DFT results

Task: estimate the r2SCAN meta-GGA result for ZnNi$_5$Se$_8$ (F$\bar{4}$3m, No. 216) (remark: metallic, and in good metals electrons carry most of the heat).
Answer: bulk over shear modulus 2.75, longitudinal sound speed 4.39 km/s, transverse sound speed 2.17 km/s, mean sound speed 2.44 km/s, Debye temperature 274 K and minimum lattice thermal conductivity 0.69 W/(m K)